Simulation summary

the AuGa2/SiGe(110) metal-semiconductor junction was studied in DFT-r2SCAN, where its interfacial energy per unit area (γ_int) equals 0.79 J/m2.

Within DFT-r2SCAN, the W5Si3/Si(111) metal-semiconductor junction, with interfacial Cl is found to have an interfacial energy per unit area (γ_int) of 1.22 J/m2.

Within DFT-r2SCAN, the Mo2N/β-Ga2O3(001) metal-semiconductor junction is found to have an interfacial energy per unit area (γ_int) of 1.14 J/m2.

the Hf4CuSi4/AlSb(110) metal-semiconductor junction was studied in DFT-r2SCAN, where its interfacial energy per unit area (γ_int) equals 0.58 J/m2.

the PdSb2/SiGe(110) metal-semiconductor junction was studied in DFT-r2SCAN, where its interfacial energy per unit area (γ_int) equals 0.61 J/m2.

Within DFT-r2SCAN, the TiNi/6H-SiC(0001) metal-semiconductor junction is found to have an interfacial energy per unit area (γ_int) of 1.11 J/m2.

Within DFT-r2SCAN, CaSi on BeTe(001) is found to have an interfacial energy per unit area (γ_int) of -0.672 J/m2.

the HfSi2/Si(111) metal-semiconductor junction, with interfacial Te was studied in DFT-r2SCAN, where its interfacial energy per unit area (γ_int) equals 1.22 J/m2.

the PtSi/InAlP2(001) metal-semiconductor junction was studied in DFT-r2SCAN, where its interfacial energy per unit area (γ_int) equals 0.69 J/m2.

the LaPt5/InP(100) metal-semiconductor junction was studied in DFT-r2SCAN, where its interfacial energy per unit area (γ_int) equals 0.17 J/m2.

the Al/GaAs(100) metal-semiconductor junction was studied in DFT-r2SCAN, where its interfacial energy per unit area (γ_int) equals 0.61 J/m2.

Within DFT-r2SCAN, the PtSn/SiGe(110) metal-semiconductor junction is found to have an interfacial energy per unit area (γ_int) of 0.39 J/m2.

Within DFT-r2SCAN, the La/AlSb(001) metal-semiconductor junction is found to have an interfacial energy per unit area (γ_int) of -2.53 J/m2.

Within DFT-r2SCAN, Pd2B on β-Ga2O3(010) is found to have an interfacial energy per unit area (γ_int) of 1.27 J/m2.

Within DFT-r2SCAN, the Tm/GaP(100) metal-semiconductor junction is found to have an interfacial energy per unit area (γ_int) of -3.23 J/m2.

RhSn2 on SiGe(110) was studied in DFT-r2SCAN, where its interfacial energy per unit area (γ_int) equals 0.75 J/m2.